First-principles data

Crystal	Symmetry	Theory	Result
Sc2Zr2Cu	#139	rev-vdW-DF2	volume of the unit cell 204.9 Å³; number of atoms in the cell 10
ordered Si0.5Sn0.5	#216	GFN1-xTB (tight binding)	volume of the unit cell 219.5 Å³; number of atoms in the cell 8
VB (vanadium monoboride)	#62	PBEsol	volume of the unit cell 71.04 Å³; number of formula units Z 4
AlB3As4	#44	PBE+D3(BJ)	volume of the unit cell (Z = 2) 304.5 Å³; volume per atom 19.03 Å³